DFT results

Q: What does r²SCAN+rVV10 give for dipotassium tetrathiomolybdate (Pnma)?
A: The molybdenum electric field gradient (Vzz) is 1.67 ×10²¹ V/m², the EFG asymmetry parameter η at the Mo site is 0.34, the magnitude of the Mo quadrupole coupling constant is 0.891 MHz and the max. NQR freq. (Mo) is 0.261 MHz.

Task: estimate the DD-RSH-CAM result for Mg3NiO4 (Pm-3m) (-3% uniaxial strain along [110]).
Answer: largest on-site spin moment 1.813 Bohr magnetons

Task: estimate the r2SCAN result for the (110) surface of yttrium aluminum monoclinic (P21/c) (terminated by O (out of 3 O) over Y, 2 O (out of 3 O) and O).
Answer: calculated band gap at the surface 3.73 eV

Q: What does Boltzmann equation in r²SCAN give for Sr2Cs6Si2S8IBr (P21) (temperature: 300)?
A: The average phonon broadening relative to mode frequency at 300 K from the BTE with the r2SCAN functional is 8.40 %.

Task: estimate the r²SCAN with HSE06 band edges result for the vanadium self-interstitial in V2Bi4O11 (P-1) (remark: further charges may be stable).
Answer: (4+/5+) charge transition level above the VBM 2.16 eV

Q: What does PET-OMat-S (machine-learned potential) give for PdPtCoSi3 (P4mm) (at 10 GPa)?
A: The V/N is 12.5 Å³ per atom.

Q: What does HSE06 give for Hg3Se2S (Cc)?
A: The ΔHf is -0.29 eV/atom.

Task: estimate the r2SCAN result for AgY5S8 (I-4).
Answer: wavenumber of the most intense infrared band 226 cm⁻¹, highest infrared intensity among the vibrational modes 1902 km/mol, IR intensity summed over all modes 8001 km/mol and largest ωLO among the polar modes 332 cm⁻¹

Task: estimate the r²SCAN+rVV10 result for C24H28F10N2O6 (P-1).
Answer: me* (DOS) 2.4 mₑ, effective density of states at the conduction band edge at 300 K 9.2e+19 cm⁻³, energy separation to the next conduction band 0.45 eV, mh 20 mₑ, hole density-of-states effective mass 14 mₑ and effective DOS Nv (T = 300 K) 1.2e+21 cm⁻³

Task: estimate the HSE06 result for CoTi2H2 (I4/mmm) (remark: doubtful: it includes the strain energy of another functional's geometry).
Answer: ΔHf -0.48 eV/atom

Task: estimate the r²SCAN+rVV10 result for Cs4Li2BiSb (P-6m2).
Answer: energy above the hull (EAH) 85 meV/atom, energy of cohesion 2.00 eV/atom, crystallographic density Dx 4.29 g/cm³ and formation energy E_f calculated with spin–orbit coupling (SOC) -0.533 eV/atom

Q: What does r²SCAN with HSE06 band edges give for Zn_{Li} in MgLi2Br4 (Cmmm) (in the growth that favours it most)?
A: The energy of defect formation with the Fermi level at the gap centre is 0.68 eV.

Q: What does HSE06 give for vanadium(II) oxide (Cmcm)?
A: The ΔHf is -2.47 eV/atom.
Experimentally, VO (cubic, Fm-3m) has a formation enthalpy of -432 kJ/mol.

Q: What does r2SCAN give for Sn2MnY6 (P-62m)?
A: The Fermi-level density of states is 0.59 per eV per atom.

Task: estimate the r2SCAN result for PbCaRb2F6 (Fm-3m).
Answer: avg. Bader vol. (Rb) 28.6 Å3, avg. Bader vol. (Ca) 11.2 Å3, avg. Bader vol. (Pb) 20.7 Å3 and avg. Bader vol. (F) 18.1 Å3

Q: What does r²SCAN+U give for CoBiF5 (C2/c)?
A: The V/N is 15.6 Å³ per atom.

Q: What does r2SCAN give for the (001) surface of La2N2Se (C2/c) (terminated by a half-occupied layer of Se over La, from the bulk band edges)?
A: The VBM depth below vacuum is 2.46 eV.

Q: What does r²SCAN+U give for Mn3Mg8O11 (R-3m) (at 600 K)?
A: The cubic-to-harmonic force ratio in percent at classical thermal displacements is 19 and the four-phonon percentage of the total scattering rate of heat-carrying phonons is 17.

Q: What does r²SCAN+rVV10 give for TaCsS3 (P63mc)?
A: The me* (DOS) is 1.9 mₑ, the effective density of states at the conduction band edge at 300 K is 6.4e+19 cm⁻³, the energy separation to the next conduction band is 1.36 eV, the mh is 1.2 mₑ, the hole density-of-states effective mass is 1.2 mₑ and the effective DOS Nv (T = 300 K) is 3.3e+19 cm⁻³.

Q: What does r2SCAN give for the (101) surface of tungsten digermanide (I4/mmm)?
A: The E_surf is 1.52 J/m^2.

Q: What does HSE06+D3(BJ) give for Mo2TiS3Se3 (Cm)?
A: The calculated energy separation between the highest filled and lowest empty states is 0.573 eV.

Task: estimate the r²SCAN+rVV10 result for MgV2O6(001) on a trigonal SiO2(10-10) substrate, lattice match 3.
Answer: shortest nearest-neighbour distance across the interface 1.62 Å

Task: estimate the r²SCAN+SOC result for electron carriers in magnesium hafnate (R-3).
Answer: S at carrier concentration 1e+18 cm⁻³ and T = 300 K -784 uV/K, S at carrier concentration 1e+19 cm⁻³ and T = 300 K -586 uV/K, S at carrier concentration 1e+20 cm⁻³ and T = 300 K -388 uV/K and S at carrier concentration 1e+21 cm⁻³ and T = 300 K -190 uV/K

Task: estimate the r²SCAN with HSE06 band edges result for Cl_{O} in NaNO (P21/c) (site 4e at 0.03 0.15 0.86).
Answer: (0/+) charge transition level above the VBM 1.43 eV, donor ionization energy (0/+) 3.46 eV, acceptor ionization energy (-/0) 2.81 eV and (-/0) charge transition level below the CBM 2.09 eV